Simulation summary

Formula  Symmetry  Functional  Total magnetic moment per atom [μ_B/atom]
Ba6AgO2  R-3  r²SCAN+rVV10  0.2
rhombohedral Co₂Ru₃Ga₃  #160  r²SCAN  0.0
tetragonal Ti₂PtAl  #123  r²SCAN  0.0
BaMnSbF  P4/nmm  r²SCAN+rVV10  0.0
Sr2HfFeO6  Fm-3m  GGA-PBEsol  0.2
orthorhombic ScTi₃O₆  #65  r²SCAN+U  0.0
tetragonal Mg₃MnAu₁₂  #123  r²SCAN  0.0
tetragonal MgHf₂FeIr₂Al₂  #115  r²SCAN  0.0